DFT results

r²SCAN run on Sc4Ru3Sn (space group R-3m) finished: unit cell volume (hexagonal axes, Z = 3) = 422.9 Å³
PBEsol run on BaInAlGe2 (space group P3m1, no. 156) finished: unit cell volume = 130.1 Å³, number of formula units Z = 1
r²SCAN run on Sr3Al2Ge2 (space group C2/m, no. 12) finished: unit cell volume = 403.1 Å³, number of formula units Z = 2
PBE run on Tl10SeI8 (space group P1, no. 1) finished: unit cell volume (19 atoms) = 882.6 Å³
PBE run on CaF2 (space group P6_3/mmc, no. 194) finished: unit cell volume = 77.52 Å³, number of formula units Z = 2
r2SCAN+SOC run on CdZrN2 (space group R-3m, no. 166) finished: unit cell volume (hexagonal axes, 12 atoms) = 154.6 Å³
PBEsol run on In2O3 (space group P-3m1, no. 164) finished: unit cell volume (5 atoms) = 61.79 Å³
PBE+U run on SnSiO4 (space group F-43m, no. 216) finished: unit cell volume = 563.3 Å³, number of atoms in the cell = 24, volume per atom = 23.47 Å³